Simulation summary

InBiFe2O6 (R3) | CHGNet 0.3.0 (machine-learned potential) | volume of the conventional unit cell (hexagonal axes, 30 atoms) 369.1 Å³ | volume per atom 12.30 Å³
CdZn3Se4 (P-4m2) | CHGNet 0.3.0 (machine-learned potential) | unit-cell volume 200.7 Å³ | number of formula units Z 1 | volume per atom 25.09 Å³